Computed values

Formula & Space group & Case & Method & Result & lab value \\
\hline
trigonal GaAl$_{2}$N$_{3}$ & P31m, #157 & (10$\bar{1}$0) facet, 4.7 Å thick & r2SCAN meta-GGA & surface ionization energy 5.6 eV & - \\
rhombohedral Sb$_{2}$TeSe$_{2}$ & R$\bar{3}$m, #166 & (01$\bar{1}$8) facet, outermost layer Se, subsurface Sb, from the bulk band edges & HSE06 hybrid DFT & surface ionization energy 4.9 eV & - \\
SrS$_{3}$ (strontium trisulfide) & - & (100)-cut slab, ≈13 Å thick, S → Te substitution at the outermost S sites & sX-LDA & ionization energy 5.7 eV & - \\
wurtzite gallium(III) phosphide & - & (11$\bar{2}$0) facet, 5.7 Å thick & r2SCAN meta-GGA & surface ionization energy 5.9 eV & GaP (F-43m): surface ionisation energy 6 eV (approximate) \\